DFT results

CoTa3(PO4)6 (space group P1) by r²SCAN+U → NV (300 K) 1.4e+21 per cm³, ΔE to next VB (same spin) 0.00 eV, absolute energy difference between the majority- and minority-spin VBMs 0.01 eV
Co5MnSe8 (space group F-43m) by r2SCAN → NV (300 K) 3.1e+20 per cm³, ΔE to next VB (same spin) 0.00 eV, absolute energy difference between the majority- and minority-spin VBMs 0.20 eV